DFT results

formula & space group & theory & p-type limit of E_F − E_V(G0W0) [eV] & n-type doping limit below the G0W0 CBM [eV] \\
\hline
CaBi2Ta2O9 & Cmc21, No. 36 & r2SCAN for the defects, against the other code's G0W0 band edges & 1.74 & 1.20 \\
Ca4Al6O13 & I-43m, No. 217 & r2SCAN for the defects, against the other code's G0W0 band edges & 2.12 & -0.66 \\